First-principles data

BaCuHg₂F₈ [P1̄]; r2SCAN; energy above hull (E_hull): 60 meV per atom; E_coh: 3.42 eV/atom; theoretical density: 6.81 g/cm^3; ΔEf with SOC: -2.256 eV/atom
BaZrN₂ [P4/nmm]; r2SCAN for the defects, against the other code's G0W0 band edges; p-type doping limit above the G0W0 VBM: 0.67 eV; n-type Fermi-level limit below the G₀W₀ conduction band edge: -1.05 eV
Pa2Se4Cl [Ima2]; r2SCAN+rVV10; average partial charge on protactinium by Bader partitioning: 2.14 e; average partial charge on selenium by Bader partitioning: -0.91 e; average partial charge on chlorine by Bader partitioning: -0.65 e
alpha-zinc diphosphide [P4₃2₁2], missing Zn atom; r2SCAN with HSE06 band edges (remark: further charges may be stable); (−/2−) charge transition level above the VBM: 1.04 eV; (−/2−) charge transition level below the CBM: 1.11 eV
Co₃Ni₄Al₇ [P4mm]; BLYP (remark: doubtful: it includes the strain energy of another functional's geometry); E_form: -0.6 eV/atom
Nb3AlC2 [P63/mmc]; r2SCAN; average self-force constant of Nb: 284 N/m; average self-force constant of Al: 103 N/m; average self-force constant of C: 258 N/m
Ba₂MgIn₃ [Cm], (001) in-plane biaxial strain of +1.5%; r2SCAN; strain component in the direction normal to (001): -0.804 %
TaAl [Cmmm]; MS1; E_form: -0.2 eV/atom; vs observed: TaAl (phase not stated): formation enthalpy -19.2 kcal/mol (298 K)
TiN (001)/Ti-terminated Ti₂SC (0001) stack; r2SCAN+rVV10; interfacial cleavage energy: 3.00 J/m2; work of adhesion (lesser of the work of separation and twice the metal surface energy): 3.00 J/m2; interface distance d_int: 2.13 Å
PbSb₂O₆ (101̄2) grown on Si (100); r2SCAN+rVV10 with HSE06 band edges; band offset VBM(PbSb₂O₆) − VBM(Si): -2.17 eV; band offset CBM(PbSb₂O₆) − CBM(Si): -0.0741 eV
Am2Ti2O5S2 [I4/mmm]; r2SCAN; mean Bader atomic volume of americium: 17.0 Å^3; mean Bader atomic volume of titanium: 7.4 Å^3; mean Bader atomic volume of oxygen: 14.4 Å^3; mean Bader atomic volume of sulfur: 22.6 Å^3
potassium bromate [R3m]; r2SCAN (remark: signs depend on the cell's orientation); linear electro-optic coefficient r33: -3.98 pm/V; linear electro-optic coefficient r51: -2.06 pm/V; linear electro-optic coefficient r13: -1.68 pm/V; linear electro-optic coefficient r22: 0.52 pm/V
Mg₂AgGaS₄ [I4̄2m]; PBEsol; G_Hill: 19.55 GPa; Hill Young's modulus EH: 53.21 GPa; second-order elastic constant C11: 81.13 GPa; second-order elastic constant C12: 58.17 GPa; second-order elastic constant C13: 55.53 GPa
strontium tellurate(010) [P2/c], 12.1 Å thick layer; r2SCAN; E_surf: 0.5 J/m2
ordered In₀.₅Ga₀.₅As₀.₅P₀.₅ [R3m]; r2SCAN + SOC (remark: The undoped crystal's own electrons and holes change the coefficient by 10 μV/K or more up to 10¹⁸ per cm³ at 600 K and up to 10¹⁹ at 900 K, and the second set's often at heavier doping and lower temperature too. Those values, of which some even have their sign reversed, hang on the gap, and on giving electrons and holes the same relaxation time. r2SCAN usually makes a gap too narrow. HSE06 gives these bands a gap of 0.61 eV); intrinsic S at 300 K: -268 uV/K; intrinsic S at 600 K: -161 uV/K; intrinsic S at 900 K: -116 uV/K
olivine magnesium orthosilicate; r2SCAN0; E_form: -3.1 eV/atom; vs observed: formation enthalpy -3.2174 eV/atom (forsterite, 298.15 K)
SiF4 [I-43m]; LDA; lowest ω_opt(Γ) (< 0 if imaginary): 155.0 cm⁻¹
ordered ZnSn₀.₅Si₀.₅P₂ [I4̄], missing Si atom, defect formation energy minimized over growth conditions; r2SCAN with HSE06 band edges (remark: further charges may be stable); formation energy at the VBM for charge state -4: 9.44 eV
NiPd₃Te₂ [Ibam]; r2SCAN; absorptive part of the interband relative permittivity at 0.5 eV: 73; absorptive part of the interband relative permittivity at 0.75 eV: 36; absorptive part of the interband relative permittivity at 1 eV: 27; absorptive part of the interband relative permittivity at 1.25 eV: 22; absorptive part of the interband relative permittivity at 1.5 eV: 16; absorptive part of the interband relative permittivity at 2 eV: 11
HfWMn [Imma]; r2SCAN (remark: metallic, and in good metals electrons carry most of the heat); Pugh's ductility index (B/G): 2.09; longitudinal wave speed cL: 4.63 km s⁻¹; S-wave velocity VS: 2.50 km s⁻¹; Debye-averaged speed of sound: 2.79 km s⁻¹; Debye temperature (ΘD): 327 K; theoretical minimum κL: 0.83 W m⁻¹ K⁻¹
Nb₂V₄W₅ [P1̄]; r2SCAN; cell volume per atom: 15 Å^3/atom
SmMn(SeO3)2Cl [P-1]; r2SCAN+U; electron effective mass at 8° from the a axis: 2.1 m_e; me* at 16° from [11̄1̄]: 4.4 m_e; me* at 18° from [011̄]: 11 m_e
CuScTe₂ [R3m], n-type carriers; r2SCAN + SOC (remark: The undoped crystal's own electrons and holes change the coefficient by 10 μV/K or more up to 10²⁰ per cm³ at 300 K, up to 10²⁰ at 600 K and up to 10²¹ at 900 K, and the second set's often at heavier doping and lower temperature too. Those values hang on the overlap, and on giving electrons and holes the same relaxation time. r2SCAN can close a real gap. HSE06 gives these bands a gap of 0.40 eV); peak thermoelectric power factor per relaxation time at 300 K: 18 ×10¹⁰ W/(m K² s); peak thermoelectric power factor per relaxation time at 600 K: 46 ×10¹⁰ W/(m K² s); peak thermoelectric power factor per relaxation time at 900 K: 70 ×10¹⁰ W/(m K² s)
Sr₃Ga₁₀GeO₂₀ [C2/m]; r2SCAN; me* (DOS): 0.34 m_e; Nc at 300 K: 4.9e+18 per cm³; energy separation between the two lowest conduction bands: 2.01 eV; effective mass of holes: 4.4 m_e; mdh*: 8.9 m_e; effective valence band density of states (300 K): 6.6e+20 per cm³
double perovskite Nd₂CoMnO₆, temperature: 600 K; r2SCAN+U; median free path of the heat carriers: 26 nm; median heat-carrier speed: 3.1 km s⁻¹; median τph (heat carriers): 6.6 ps
IrPtB [Fdd2]; r2SCAN; theoretical density: 17.6 g/cm^3
Y₃Mg₃Pd₂Pt [P6̄2m]; r2SCAN; ηQ(Y): 0.47; EFG Vzz (Mg): 0.86 ×10²¹ V/m²; ηQ(Mg): 0.07; absolute value of eQV_zz/h at the magnesium nucleus: 4.14 MHz; max. NQR freq. (Mg): 1.24 MHz
Ba₂SrSO₆ [Fm3̄m], under an applied pressure of 3 GPa; HSE06+BSE; binding energy of the lowest Q = 0 exciton: 0.687 eV; BSE refractive index at 589 nm: 2.043
Hf₃Ru [Immm]; r2SCAN; nearest-neighbour Hf–Ru distance: 2.72 Å
LaY₂Pt [Cmcm]; r2SCAN; EFG Vzz (La): -9.40 ×10²¹ V/m²; ηQ(La): 0.45; absolute value of eQV_zz/h at the lanthanum nucleus: 46.8 MHz; max. NQR freq. (La): 9.82 MHz; EFG Vzz (Y): 1.80 ×10²¹ V/m²; ηQ(Y): 0.24
Cu₃(P₂O₇)₂ [P1̄]; r2SCAN; opposite-spin valence band edge below the VBM: 0.03 eV; opposite-spin CBM relative to the overall CBM: 0.03 eV
TiNi₃Al₂ [P3̄m1]; r2SCAN; E_form: -0.6 eV/atom